Computed values

[r2SCAN meta-GGA] hexagonal SnRuSc (10-10) (P-62m): specific surface energy = 1.5 J/m2
[r2SCAN meta-GGA] Ca2AlTaO6 (I4/m): E(VB) − E(VB−1) = 0.00 eV
[r2SCAN meta-GGA] tetragonal Pt2PdSc (P4/mmm): ΔHf = -1.0 eV/atom
[r2SCAN with spin–orbit coupling] rhombohedral TiAg3Y3S8 (R-3m) (remark: The undoped crystal's own electrons and holes change the coefficient by 10 μV/K or more up to 10¹⁹ per cm³ at 900 K, and the second set's often at heavier doping and lower temperature too. Those values hang on the gap, and on giving electrons and holes the same relaxation time. r2SCAN usually makes a gap too narrow. HSE06 gives these bands a gap of 1.70 eV): thermopower S (undoped, a direction, 600 K) = 477 uV/K, thermopower S (undoped, a direction, 900 K) = 386 uV/K, undoped c-axis Seebeck coefficient at 600 K = 708 uV/K, undoped c-axis Seebeck coefficient at 900 K = 526 uV/K
[DFT (PBEsol)] LiNbO3-type FeTiO3: net magnetization = 0.8 Bohr magnetons per atom
[r2SCAN meta-GGA] orthorhombic NaSi2N3 (Cmc2_1), evaluated at temperature T = 300 K: lattice thermal conductivity along the a axis = 34 W/m-K, lattice thermal conductivity along the b axis = 40 W/m-K, lattice thermal conductivity along the c axis = 42 W/m-K
[r2SCAN meta-GGA] tetragonal VLaNaO4 (P4/nmm), -2.25% uniaxial deformation along [001] (remark: not the ground state): cell volume per atom = 13 Å³/atom
[r2SCAN meta-GGA] rhombohedral SnZnLa2O6 (10-14) (R-3), terminated by 2 O over La2ZnSnO2: energy of the lowest unoccupied surface state below the CBM = 0.88 eV, mean in-plane tensile surface stress = 1.5 N/m
[r2SCAN meta-GGA] hexagonal AgPd (P6_3/mmc): ΔHf = -0.1 eV/atom
[r2SCAN+rVV10] P-3m1 Ni2In3(0001) on P63/mmc WSe2(0001): shortest film–substrate distance = 3.02 Å, interface dipole potential step ΔV = 0.18 eV
[r2SCAN meta-GGA] monoclinic NpCrSr2S6 (P2_1/c): E_above_hull = 73 meV atom⁻¹, E_coh = 4.67 eV/atom, theoretical density = 4.76 g/cc, ΔEf with SOC = -1.757 eV/atom
[HSE06 hybrid DFT] monoclinic HoTbRb2O4 (P2/m) (remark: 4f levels left out): theoretical lowest direct bandgap = 5.07 eV